Calculated properties

We ran r²SCAN on Mg4Au5Al (space group P4/mmm) and found that its unscreened Drude plasma energy is 8.15 eV, its smallest principal Drude plasma energy ħω_p is 7.27 eV, its lowest plasmon energy ħω_pl is 14.38 eV, its quasi-static Q$_{LSPR}$ (−ε$_1$/ε$_2$) at 633 nm is 1.9, its opaque-surface solar absorptance α$_{sol}$ is 15 % and its visible light transmittance of a 10 nm film is 21 %.
When double perovskite La2NiRuO6 is calculated with PBEsol+U, the frequency of the most intense IR-active phonon is 390 cm-1, the integrated molar absorption coefficient of the strongest IR band is 1424 km/mol, the combined IR intensity of all vibrational modes is 9506 km/mol and the highest polar longitudinal optical phonon frequency is 653 cm-1.
When orthorhombic CsLiNpS$_3$ (space group Cmcm, orthorhombic) is calculated with r2SCAN+rVV10 shifted to the HSE06 gap, the long-wavelength refractive index is 2.16, the high-frequency relative permittivity is 4.68, the index of refraction at 589 nm is 2.27, the optical anisotropy Δn in the long-wavelength limit is 0.186, the birefringence at a wavelength of 589 nm is 0.231 and the absorption threshold for vertical transitions at α = 1 μm⁻¹ is 2.91 eV.
We ran r²SCAN on Na3Mg2US6 (space group #12) and found that its electron density-of-states effective mass is 17 m₀, its 300 K effective density of conduction-band states N$_C$ is 1.8e+21 per cm³, its energy offset of the next same-spin conduction band is 0.00 eV, its hole DOS effective mass is 28 m₀, its effective density of states in the valence band at 300 K is 3.7e+21 per cm³ and its separation of the two highest valence bands in the VBM spin channel is 0.61 eV.